DFT results

Within r²SCAN, monoclinic Ga2Ni3Pt4 (space group C2/m) is found to have a second-order elastic constant C46 of -10.9 GPa. orthorhombic Cu2OSe (space group Cmcm) was studied in r²SCAN, where its second-order elastic constant C11 equals 174 GPa, its second-order elastic constant C12 equals 97.5 GPa, its second-order elastic constant C13 equals 67.9 GPa, its second-order elastic constant C22 equals 165 GPa, its second-order elastic constant C23 equals 70.3 GPa and its second-order elastic constant C33 equals 106 GPa. NiOF3 (space group P-1) was studied in r2SCAN+U+rVV10, where its second-order elastic constant C24 equals -6.8 GPa, its second-order elastic constant C25 equals 5.4 GPa, its second-order elastic constant C26 equals 12.7 GPa, its second-order elastic constant C34 equals 0.3 GPa, its second-order elastic constant C35 equals 6.7 GPa and its second-order elastic constant C36 equals 2.4 GPa. Within r2SCAN+rVV10, LaSnBi (space group Cmcm) is found to have a second-order elastic constant C44 of 39.4 GPa, a second-order elastic constant C55 of 54.1 GPa and a second-order elastic constant C66 of 34.6 GPa. Within r²SCAN, monoclinic CuIn2La8 (space group C2/m) is found to have a second-order elastic constant C44 of 19.0 GPa, a second-order elastic constant C55 of 11.8 GPa, a second-order elastic constant C66 of 17.0 GPa, a second-order elastic constant C15 of -1.2 GPa, a second-order elastic constant C25 of 5.8 GPa and a second-order elastic constant C35 of -6.8 GPa. Within r²SCAN, orthorhombic GePdTi (space group Pnma) is found to have a second-order elastic constant C11 of 231 GPa, a second-order elastic constant C12 of 128 GPa, a second-order elastic constant C13 of 102 GPa, a second-order elastic constant C22 of 237 GPa, a second-order elastic constant C23 of 134 GPa and a second-order elastic constant C33 of 296 GPa. Within r²SCAN, orthorhombic BaNiS4Sc2 (space group Cmcm) is found to have a second-order elastic constant C44 of 39.4 GPa, a second-order elastic constant C55 of 39.8 GPa and a second-order elastic constant C66 of 49.5 GPa. Within r²SCAN, TaW (space group Cmmm) is found to have a second-order elastic constant C11 of 366 GPa, a second-order elastic constant C12 of 192 GPa, a second-order elastic constant C13 of 211 GPa, a second-order elastic constant C22 of 350 GPa, a second-order elastic constant C23 of 206 GPa and a second-order elastic constant C33 of 377 GPa. Within r²SCAN, tetragonal Bi2Pt4Sb2Ti3 (space group I-42m) is found to have a second-order elastic constant C11 of 172 GPa, a second-order elastic constant C12 of 104 GPa, a second-order elastic constant C13 of 100 GPa, a second-order elastic constant C33 of 166 GPa, a second-order elastic constant C44 of 51.6 GPa and a second-order elastic constant C66 of 59.0 GPa. Within r²SCAN, Pb6B10O21 (space group P-1) is found to have a second-order elastic constant C45 of -1.7 GPa, a second-order elastic constant C46 of -12.7 GPa and a second-order elastic constant C56 of 11.9 GPa. Mg3Rh2PdSn3 (space group P-62m) was studied in r²SCAN, where its second-order elastic constant C11 equals 190 GPa, its second-order elastic constant C12 equals 77.8 GPa, its second-order elastic constant C13 equals 77.8 GPa, its second-order elastic constant C33 equals 121 GPa and its second-order elastic constant C44 equals 40.4 GPa. Within r2SCAN+rVV10, tetragonal BiSeY (space group P4/nmm) is found to have a second-order elastic constant C11 of 128 GPa, a second-order elastic constant C12 of 73.0 GPa, a second-order elastic constant C13 of 25.6 GPa, a second-order elastic constant C33 of 135 GPa, a second-order elastic constant C44 of 25.9 GPa and a second-order elastic constant C66 of 75.1 GPa. Within r²SCAN, CsLiF2 (space group C2/c) is found to have a second-order elastic constant C44 of 6.9 GPa, a second-order elastic constant C55 of 9.6 GPa, a second-order elastic constant C66 of 8.3 GPa, a second-order elastic constant C15 of -3.5 GPa, a second-order elastic constant C25 of 2.9 GPa and a second-order elastic constant C35 of -3.3 GPa. triclinic Cr5O16P4 (space group P-1) was studied in r2SCAN+U, where its second-order elastic constant C44 equals 43.1 GPa, its second-order elastic constant C55 equals 49.9 GPa, its second-order elastic constant C66 equals 59.1 GPa, its second-order elastic constant C14 equals 14.6 GPa, its second-order elastic constant C15 equals -19.5 GPa and its second-order elastic constant C16 equals -9.8 GPa. Within r²SCAN, monoclinic Co3GeSn5 (space group C2/m) is found to have a second-order elastic constant C46 of 19.8 GPa. Within r²SCAN, monoclinic strontium tantalum oxynitride (space group Cc) is found to have a second-order elastic constant C11 of 331 GPa, a second-order elastic constant C12 of 91.1 GPa, a second-order elastic constant C13 of 89.8 GPa, a second-order elastic constant C22 of 317 GPa, a second-order elastic constant C23 of 71.9 GPa and a second-order elastic constant C33 of 275 GPa. tetragonal Ag3Ca2Ga4In (space group P-4m2) was studied in r²SCAN, where its second-order elastic constant C11 equals 85.7 GPa, its second-order elastic constant C12 equals 45.7 GPa, its second-order elastic constant C13 equals 56.9 GPa, its second-order elastic constant C33 equals 98.6 GPa, its second-order elastic constant C44 equals 22.9 GPa and its second-order elastic constant C66 equals 25.5 GPa. Within r²SCAN, monoclinic CsO19P5Ti3 (space group Cm) is found to have a second-order elastic constant C11 of 135 GPa, a second-order elastic constant C12 of 61.5 GPa, a second-order elastic constant C13 of 62.4 GPa, a second-order elastic constant C22 of 176 GPa, a second-order elastic constant C23 of 56.9 GPa and a second-order elastic constant C33 of 220 GPa. Within r²SCAN, ZnBeS2 (space group Pna21) is found to have a second-order elastic constant C44 of 42.4 GPa, a second-order elastic constant C55 of 41.1 GPa and a second-order elastic constant C66 of 49.7 GPa. monoclinic AlGe4Ni2Y4 (space group C2/m) was studied in r²SCAN, where its second-order elastic constant C44 equals 76.3 GPa, its second-order elastic constant C55 equals 50.7 GPa, its second-order elastic constant C66 equals 77.8 GPa, its second-order elastic constant C15 equals -16.4 GPa, its second-order elastic constant C25 equals 10.6 GPa and its second-order elastic constant C35 equals 2.7 GPa. tetragonal strontium hexafluorophosphate (space group P-4m2) was studied in r2SCAN+rVV10, where its second-order elastic constant C11 equals 30.9 GPa, its second-order elastic constant C12 equals 8.8 GPa, its second-order elastic constant C13 equals 14.9 GPa, its second-order elastic constant C33 equals 20.5 GPa, its second-order elastic constant C44 equals 9.5 GPa and its second-order elastic constant C66 equals 2.6 GPa. monoclinic C3H6NNaO4 (space group P21/c) was studied in r2SCAN+rVV10, where its second-order elastic constant C46 equals -1.8 GPa. Within r²SCAN, monoclinic Au2CoSn4 (space group C2/m) is found to have a second-order elastic constant C46 of 26.7 GPa. Within r²SCAN, orthorhombic BaN2Si (space group Cmce) is found to have a second-order elastic constant C11 of 295 GPa, a second-order elastic constant C12 of 49.9 GPa, a second-order elastic constant C13 of 41.3 GPa, a second-order elastic constant C22 of 133 GPa, a second-order elastic constant C23 of 68.8 GPa and a second-order elastic constant C33 of 212 GPa.